Crystal, Symmetry, Case, Theory, Result
trigonal SrAlSiH, P3m1, -0.75% biaxial strain in the (0001) plane, DFT-PBEsol, incompressibility 58 GPa
rhombohedral La₂ThO₅, R-3m, "ion: O, by: vacancy, directions: 1", "r2SCAN (on a learned potential's structures, which DFT didn't relax again where its forces were small, with any size correction from that potential's own relaxations)", oxygen vacancy migration energy 0.69 eV
trigonal CdHgS₂, P3m1, -, DFT-PBE, lowest optical phonon frequency at Γ (imaginary shown as negative) 32.81 cm⁻¹
RbIrPbH6, P3m1, -, DFT-r2SCAN, theoretical band gap Eg 2.28 eV
LiLaSb2, P4/nmm, -, DFT-r2SCAN, magnetic moment per atom 0.00 μB per atom
hexagonal ScZr₃, P6₃/mmc, -, DFT-r2SCAN, calculated density 5.61 g/cm³; cohesive energy (E_coh) 5.28 eV atom⁻¹; density of states at the Fermi level 0.70 per eV per atom
rhombohedral Lu₂CBr₂, R-3m, -, r2SCAN+rVV10, maximum eigenvalue of the hole effective-mass tensor 16.9 m_e; energy separation to the next band at the valence band maximum 0.00 eV; minimum CB to CB+1 separation ΔE_min around the CBM 3.39 eV; minimum splitting between the top two valence bands near the VBM 0.00 eV; abs(Ec↑ − Ec↓) 0.00 eV; energy separation between the VBM and the opposite-spin valence band edge 0.00 eV
orthorhombic TaNb₅Te₄, Cmmm, -, r2SCAN+rVV10, theoretical band gap Eg 0.00 eV